Computed values

tetragonal ordered ZnSn0.5Si0.5P2 (space group I-4, No. 82), at 300 K
functional: r2SCAN meta-GGA
upper cut-off frequency enclosing 50% of the integrated spectral thermal conductivity κ(ω) for 100 nm grains: 69 cm^-1
upper cut-off frequency enclosing 90% of the integrated spectral thermal conductivity κ(ω) for 100 nm grains: 130 cm^-1

trigonal KNaTiF6 (space group P312, No. 149)
functional: r²SCAN shifted to the HSE06 gap
photon energy hν at the 1 per micron onset of direct absorption: 7.35 eV
calculated energy difference ΔE (absorption onset minus band gap): 0.03 eV
photon energy hν at the 10 per micron onset of direct absorption: 7.64 eV
α_dir(589 nm): 0.00 per μm
photovoltaic efficiency limit of a 0.5 μm film from direct optical transitions: 0.0 %

Rb5CuO2Te (space group P4/mmm)
functional: DFT (PBEsol)
remark: without LO-TO splitting
ω_max(Γ): 620 cm^-1

orthorhombic Ca3Zn4 (space group Immm, No. 71)
functional: TM
D(E) averaged from about 0.2 eV below to about 0.2 eV above E_F: 0.738 states/eV per atom

tetragonal LaCo2Ga2 (space group I4/mmm, No. 139)
functional: r²SCAN with spin–orbit coupling
magnetic anisotropy constant K: 0.53 MJ/m³
E_MAE: 0.15 meV per magnetic atom

monoclinic SiTeSe (space group P21/c, No. 14)
functional: HSE06 hybrid DFT
calculated smallest direct gap: 2.20 eV

monoclinic Mn2Ge3O8 (space group C2/m, No. 12), at 600 K
functional: r²SCAN+U
a-axis lattice thermal conductivity: 4.6 W m-1 K-1
b-axis lattice thermal conductivity: 5.4 W m-1 K-1
lattice thermal conductivity along the c axis: 6.5 W m-1 K-1

KRhF4 (space group C2/c)
functional: r2SCAN meta-GGA
energy above the ground-state hull: 10 meV atom⁻¹
atomization energy per atom: 3.90 eV atom⁻¹
density: 4.26 g cm⁻³

orthorhombic Sr2Cu3Ga (space group Fmmm, No. 69)
functional: r2SCAN meta-GGA
unscreened free-electron (Drude) plasma energy: 3.93 eV
smallest principal Drude plasma energy ħω_p: 2.13 eV
lowest-energy plasmon: 6.36 eV
localised surface plasmon Q factor (−ε_1/ε_2) for 633 nm light: 1.4
opaque-surface solar absorptance α_sol: 33 %
daylight transmission at 10 nm thickness: 45 %

monoclinic ordered Mg3In0.5Ga0.5 (space group C2/m, No. 12)
functional: r2SCAN meta-GGA
remark: metallic, and in good metals electrons carry most of the heat
Pugh ratio (K/G): 2.06
longitudinal wave speed c_L: 4.82 km s⁻¹
shear sound velocity: 2.61 km s⁻¹
average acoustic velocity: 2.92 km s⁻¹
T_D: 313 K
glass limit of κ_lat: 0.73 W m-1 K-1

monoclinic LaAm5N6 (space group C2/m, No. 12)
functional: r2SCAN meta-GGA
magnetic moment: 2.50 μ_B/atom

hexagonal Ti5ZnSb3 (space group P63/mcm, No. 193)
functional: DFT (PBEsol)
shear modulus μ: 82 GPa
elastic modulus (E): 203 GPa

hexagonal FrCoCl3 (space group P63/mmc, No. 194)
functional: r²SCAN+U+rVV10
largest spin magnetic moment in an atom-centered sphere: 2.67 μ_B
average spin splitting within 1 eV below the valence band maximum: 0.007 eV
splitting between spin-up and spin-down bands averaged over the bottom 1 eV of empty states: 0.003 eV
total energy of the lowest non-AM ordering minus that of the lowest AM ordering: -0.1 meV per magnetic atom

tetragonal AcNpN2F (space group P4/nmm, No. 129)
functional: r2SCAN meta-GGA
μ_0M_s: 0.42 T
degree of spin polarisation at the Fermi energy: 72 %

cubic aluminum antimonide (space group F-43m, No. 216)
functional: OFR2
elastic stiffness coefficient c33: 85.2 GPa
elastic stiffness coefficient c44: 39.4 GPa
elastic stiffness coefficient c66: 39.4 GPa
observed: C44 = 40.76 GPa (single crystal, 298 K)

monoclinic NbWSnS6 (space group Cm, No. 8)
functional: r²SCAN+D3(BJ)
mean interlayer spacing ⟨d⟩: 6.111 Å

monoclinic In6Se7 (space group P21/m, No. 11)
functional: HSEsol
calculated band gap E_g: 0.28 eV
observed: band gap = 0.34 eV (monoclinic, In6Te7 type, indirect)

tetragonal Be4BC (space group P4/mmm, No. 123)
functional: PBEsol with the coupling to phonons
Sommerfeld coefficient: 2.83 mJ/(mol K²)

pyrite-type TiO2 (space group Pa-3)
functional: MVS
average electron effective mass: 0.83 m0
observed: TiO2 (anatase, I41/amd): electron mass = 1 m_e (single crystal)

a-C:H (76 at.% C and 24 at.% H, ρ = 2.646 g/cm³)
functional: r²SCAN+rVV10
remark: a learned potential made the glass; the glass is under strong stress; this method failed its lab check; its conductivities tend to be low
Allen-Feldman thermal conductivity at room temperature: 1.85 W m-1 K-1
thermal diffusivity at room temperature: 0.952 mm²/s

rhombohedral Li2CaMnCl6 (space group R3, No. 146)
functional: HSE06 hybrid DFT
calculated smallest direct gap: 6.14 eV

monoclinic BiNpF (space group C2/m, No. 12)
functional: r2SCAN meta-GGA
calculated band gap E_g: 0.00 eV

tetragonal SrPdZnGe2 (space group I-4m2, No. 119)
functional: r2SCAN meta-GGA
ratio of absorption cross-section to particle volume for a small sphere suspended in water at wavelengths of 400 to 700 nm: 14 μm²/μm³
ratio of absorption cross-section to particle volume for a small sphere suspended in water at wavelengths of 700 to 1350 nm: 11 μm²/μm³

a-SnGeTe (atomic ratio Sn:Ge:Te = 15:14:71)
functional: r²SCAN+rVV10
remark: a learned potential made the glass; its conductivities tend to be high
amorphous limit of thermal conductivity (Cahill–Pohl) at room temperature: 0.24 W m-1 K-1
glass-limit thermal conductivity from Cahill's formula for T ≫ Θ_D: 0.24 W m-1 K-1
longitudinal sound velocity: 2.27 km s⁻¹
shear wave velocity: 1.19 km s⁻¹